First-principles data

Q: What does r²SCAN+rVV10 give for Ba2MgSb2 (Ibam, No. 72) (T = 300 K)?
A: The κL ∥ a (within one 100 nm grain) is 0.90 W/(m K), the single-grain lattice thermal conductivity κl (b axis, 100 nm grain) is 0.86 W/(m K) and the lattice thermal conductivity κL of an individual 100 nm crystallite along the c axis is 1.6 W/(m K).

Task: estimate the HSE result for ordered Sr0.8Ca0.2FeO3 (P4/m, No. 83).
Answer: theoretical VBM–CBM gap 0.00 eV

Task: estimate the r²SCAN + SOC result for Mg2MnTi3S8 (R-3m, No. 166).
Answer: spin magnetisation 0.29 T

Q: What does r²SCAN, quasi-harmonic to first order give for Sc2ZrN3 (I4/mmm, No. 139)?
A: The direction-averaged linear expansion coefficient αL(300 K) computed with the r2SCAN functional is 6.8 10⁻⁶/K, the r²SCAN mean coefficient of linear thermal expansion (CLTE) between 300 and 1000 K is 8.1 10⁻⁶/K, the r2SCAN Grüneisen parameter γ at 300 K is 1.68 and the constant-volume thermal pressure coefficient at 300 K from the r2SCAN functional is 4.58 MPa/K.